r2SCAN meta-GGA gives V2Ru5GaB2 [P4/mbm] a formation energy of -0.41 eV per atom. PET-OMat-S (machine-learned potential) gives Li4AgBr5 (lithium silver bromide) [R3m, #160] a formation energy of -1.44 eV per atom.